{"compound": "Ba2ScO3F", "space_group": "I4mm", "system": "barium-on-scandium antisite (BaSc)", "method": "r²SCAN with HSE06 band edges", "remark": "further charges may be stable", "unpaired electrons (charge 0)": 1, "unpaired electrons (charge -1)": 0.00}